| formula | symmetry | functional | result |
|---|---|---|---|
| monoclinic C₄H₈Cl₄N₃O₂P₃ | #9 | r2SCAN+rVV10 | average atomic basin volume of carbon from Bader analysis 8.1 Å3; average atomic basin volume of hydrogen from Bader analysis 6.6 Å3; average atomic basin volume of phosphorus from Bader analysis 4.2 Å3; average atomic basin volume of oxygen from Bader analysis 15.1 Å3; average atomic basin volume of nitrogen from Bader analysis 19.4 Å3; average atomic basin volume of chlorine from Bader analysis 31.5 Å3 |
| NaGeNbO5 | P21/c | r2SCAN | average atomic basin volume of sodium from Bader analysis 8.8 Å3; average atomic basin volume of germanium from Bader analysis 7.8 Å3; average atomic basin volume of niobium from Bader analysis 9.0 Å3; average atomic basin volume of oxygen from Bader analysis 15.5 Å3 |
| orthorhombic K₂Mn₃Se₄ | #72 | r2SCAN+rVV10 | average atomic basin volume of potassium from Bader analysis 21.8 Å3; average atomic basin volume of manganese from Bader analysis 14.3 Å3; average atomic basin volume of selenium from Bader analysis 36.3 Å3 |
| TiCoRuGe | F-43m | r2SCAN | average atomic basin volume of titanium from Bader analysis 9.0 Å3; average atomic basin volume of cobalt from Bader analysis 12.2 Å3; average atomic basin volume of ruthenium from Bader analysis 17.3 Å3; average atomic basin volume of germanium from Bader analysis 14.0 Å3 |
| CrFe5Al6 | Cmmm | r2SCAN | average atomic basin volume of chromium from Bader analysis 14.3 Å3; average atomic basin volume of iron from Bader analysis 16.4 Å3; average atomic basin volume of aluminum from Bader analysis 10.0 Å3 |
| triclinic CuMn₂Zn₉ | #2 | r2SCAN | average atomic basin volume of manganese from Bader analysis 12.9 Å3; average atomic basin volume of copper from Bader analysis 13.6 Å3; average atomic basin volume of zinc from Bader analysis 14.0 Å3 |
| hexagonal OsPTi | #189 | r2SCAN | average atomic basin volume of titanium from Bader analysis 9.4 Å3; average atomic basin volume of osmium from Bader analysis 17.3 Å3; average atomic basin volume of phosphorus from Bader analysis 14.9 Å3 |
| tetragonal Au₄La₂Si₃Zn | #115 | r2SCAN | average atomic basin volume of lanthanum from Bader analysis 21.4 Å3; average atomic basin volume of gold from Bader analysis 23.6 Å3; average atomic basin volume of zinc from Bader analysis 13.8 Å3; average atomic basin volume of silicon from Bader analysis 15.6 Å3 |
| RbAgO | I4/mmm | r2SCAN | average atomic basin volume of rubidium from Bader analysis 27.2 Å3; average atomic basin volume of silver from Bader analysis 28.7 Å3; average atomic basin volume of oxygen from Bader analysis 15.3 Å3 |
| monoclinic Be₂Cs₂O₃ | #14 | r2SCAN | average atomic basin volume of cesium from Bader analysis 36.7 Å3; average atomic basin volume of beryllium from Bader analysis 1.6 Å3; average atomic basin volume of oxygen from Bader analysis 21.3 Å3 |
| hexagonal AlGe₂In₃La₃ | #189 | r2SCAN | average atomic basin volume of lanthanum from Bader analysis 24.4 Å3; average atomic basin volume of indium from Bader analysis 26.8 Å3; average atomic basin volume of aluminum from Bader analysis 18.7 Å3; average atomic basin volume of germanium from Bader analysis 28.6 Å3 |
| NaLiAg2Cl6 | C2/c | r2SCAN+rVV10 | average atomic basin volume of sodium from Bader analysis 8.4 Å3; average atomic basin volume of lithium from Bader analysis 3.6 Å3; average atomic basin volume of silver from Bader analysis 19.6 Å3; average atomic basin volume of chlorine from Bader analysis 30.7 Å3 |